Within DFT (r2SCAN), Ni₅Sc₄Sr (P4/mmm) is found to have a formation energy from the elements of -0.33 eV atom⁻¹.
Within DFT (r2SCAN), Y2TiPd9 (P4/mmm) is found to have a wavelength of the dip in R(λ) of 520 nm and a reflectivity at the bottom of the spectral dip of 50 %.
Na₄Sc₃Se₈Tm (R3̄m) was studied in DFT (r2SCAN), where its electron effective mass equals 0.82 m0.
an Al₀.₀₆₂₅Ga₀.₉₃₇₅As₀.₆₈₇₅P₀.₃₁₂₅/In₀.₅Al₀.₅As₀.₁₂₅P₀.₈₇₅ heterostructure grown on GaAs(001) was studied in HSE06 + spin-orbit coupling, where its conduction band offset E_c(In₀.₅Al₀.₅As₀.₁₂₅P₀.₈₇₅) − E_c(Al₀.₀₆₂₅Ga₀.₉₃₇₅As₀.₆₈₇₅P₀.₃₁₂₅) equals 0.021 eV, its valence band offset E_v(Al₀.₀₆₂₅Ga₀.₉₃₇₅As₀.₆₈₇₅P₀.₃₁₂₅) − E_v(In₀.₅Al₀.₅As₀.₁₂₅P₀.₈₇₅) equals 0.518 eV, its theoretical band gap of Al₀.₀₆₂₅Ga₀.₉₃₇₅As₀.₆₈₇₅P₀.₃₁₂₅ equals 1.616 eV and its theoretical band gap of In₀.₅Al₀.₅As₀.₁₂₅P₀.₈₇₅ equals 2.156 eV.
Within r2SCAN+rVV10, the (101) surface of Ba4WN4Cl2 (P21/m) (ending in Cl (out of BaCl) over half a plane of Ba, Ba (out of BaCl) and BaN2Cl, from the bulk band edges) is found to have a surface electron affinity χ of 0.91 eV.
O₂SSr₂TeZn₂ (P3m1) was studied in DFT (r2SCAN) (remark: signs depend on the cell's orientation), where its second-order nonlinear coefficient d33 equals 4.30 pm/V, its second-order nonlinear coefficient d31 equals 2.89 pm/V and its second-order nonlinear coefficient d22 equals 2.63 pm/V.
H2AlBr5 (P1) was studied in rVV10, where its atomic volume equals 26.6 A^3/atom.
Fm-3m ThN(100) on C2/c GdNbO4(110) was studied in r2SCAN+rVV10 (remark: this method failed a lab check: work of separation), where its work of interfacial separation equals 1.14 J/m².